Calculated properties

Q: What does r²SCAN give for CoSF in P2/m, no. 10 (600 K)?
A: The cubic anharmonic force as a percentage of the harmonic force at classical thermal displacements is 26, the four-phonon scattering as a percentage of all scattering of heat-carrying phonons is 13 and the 100 × κ$_{C}$/(κ$_{P}$ + κ$_{C}$) is 7.

Task: estimate the r²SCAN+U result for MnGeO$_{4}$ in Cmmm, no. 65 (300 K).
Answer: cubic anharmonic force as a percentage of the harmonic force at classical thermal displacements 12, four-phonon scattering as a percentage of all scattering of heat-carrying phonons 4 and 100 × κ$_{C}$/(κ$_{P}$ + κ$_{C}$) 1

Task: estimate the r²SCAN result for monoclinic AlNbO$_{4}$ in C2/m, no. 12 (300 K).
Answer: cubic anharmonic force as a percentage of the harmonic force at classical thermal displacements 12, four-phonon scattering as a percentage of all scattering of heat-carrying phonons 3 and 100 × κ$_{C}$/(κ$_{P}$ + κ$_{C}$) 2

Task: estimate the r²SCAN+rVV10 result for Ba2SrCaTe4 in P2/m (at 600 K).
Answer: cubic anharmonic force as a percentage of the harmonic force at classical thermal displacements 28, four-phonon scattering as a percentage of all scattering of heat-carrying phonons 18 and 100 × κ$_{C}$/(κ$_{P}$ + κ$_{C}$) 9

Task: estimate the r²SCAN result for GaAlO$_{3}$ in R32, no. 155 (300 K).
Answer: cubic anharmonic force as a percentage of the harmonic force at classical thermal displacements 12, four-phonon scattering as a percentage of all scattering of heat-carrying phonons 3 and 100 × κ$_{C}$/(κ$_{P}$ + κ$_{C}$) 3

Q: What does r²SCAN give for clinopyroxene NaInGe$_{2}$O$_{6}$ (600 K)?
A: The cubic anharmonic force as a percentage of the harmonic force at classical thermal displacements is 22, the four-phonon scattering as a percentage of all scattering of heat-carrying phonons is 26 and the 100 × κ$_{C}$/(κ$_{P}$ + κ$_{C}$) is 34.

Task: estimate the r²SCAN+U result for layered LiCrO$_{2}$ in R$\bar{3}$m, no. 166 (300 K).
Answer: cubic anharmonic force as a percentage of the harmonic force at classical thermal displacements 15, four-phonon scattering as a percentage of all scattering of heat-carrying phonons 21 and 100 × κ$_{C}$/(κ$_{P}$ + κ$_{C}$) 2

Q: What does r²SCAN+rVV10 give for SrCa2Bi2 in P-3m1 (at 600 K)?
A: The cubic anharmonic force as a percentage of the harmonic force at classical thermal displacements is 28, the four-phonon scattering as a percentage of all scattering of heat-carrying phonons is 13 and the 100 × κ$_{C}$/(κ$_{P}$ + κ$_{C}$) is 5.

Q: What does r²SCAN give for α-Sr2V2O7 in P-1 (at 300 K)?
A: The cubic anharmonic force as a percentage of the harmonic force at classical thermal displacements is 15, the four-phonon scattering as a percentage of all scattering of heat-carrying phonons is 15 and the 100 × κ$_{C}$/(κ$_{P}$ + κ$_{C}$) is 42.

Q: What does r²SCAN give for orthorhombic antiperovskite Ca$_{3}$PN (600 K)?
A: The cubic anharmonic force as a percentage of the harmonic force at classical thermal displacements is 23, the four-phonon scattering as a percentage of all scattering of heat-carrying phonons is 18 and the 100 × κ$_{C}$/(κ$_{P}$ + κ$_{C}$) is 31.

Task: estimate the r²SCAN result for Sr$_{3}$CuIrO$_{6}$ in C2/c, no. 15 (300 K).
Answer: cubic anharmonic force as a percentage of the harmonic force at classical thermal displacements 16, four-phonon scattering as a percentage of all scattering of heat-carrying phonons 4 and 100 × κ$_{C}$/(κ$_{P}$ + κ$_{C}$) 8

Q: What does r²SCAN give for ZnSnTeO$_{6}$ in P321, no. 150 (600 K)?
A: The cubic anharmonic force as a percentage of the harmonic force at classical thermal displacements is 18, the four-phonon scattering as a percentage of all scattering of heat-carrying phonons is 13 and the 100 × κ$_{C}$/(κ$_{P}$ + κ$_{C}$) is 21.